* PtN2O2 (space group R-3m): MACE-MPA-0+D3(BJ) (machine-learned potential) (remark: doubtful: it relaxed to a cell whose proportions differ from the given one's by over 8%) volume 14.7 Å³ per atom
* monoclinic CaTi2WO8 (space group C2/m, no. 12): r²SCAN bulk modulus 91 GPa
* orthorhombic BaMgF4 (space group Cmc21, no. 36), lithium on the magnesium site (LiMg): r2SCAN with HSE06 band edges emission width at 300 K (electron capture at charge 0) 1.01 eV
* monoclinic TlCr2HfO8 (space group P2/c, no. 13): r2SCAN+U states at the Fermi level per eV per atom of its element (Tl 6s) 0.001, states at the Fermi level per eV per atom of its element (Tl 6p) 0.019, states at the Fermi level per eV per atom of its element (Cr 3d) 0.22, states at the Fermi level per eV per atom of its element (Hf 5d) 0.030, states at the Fermi level per eV per atom of its element (O 2p) 0.047
* double perovskite Pb2MgTeO6 (space group R-3, no. 148): r²SCAN mean electron effective mass 0.64 electron masses
* MnIr4 (space group I4/m): GGA-PBEsol density 20.17 g/cm³, energy above competing phases 8 meV/atom, states at Fermi level 0.84 per eV per atom
* trigonal MgSnTe2 (space group P3m1, no. 156): r2SCAN+rVV10 calculated least direct gap 1.65 eV, calculated band gap with spin-orbit coupling 1.35 eV
* C2H8IN (space group C2/m): mTASK (remark: doubtful) hole mass (harmonic mean over directions) 2.186 m_e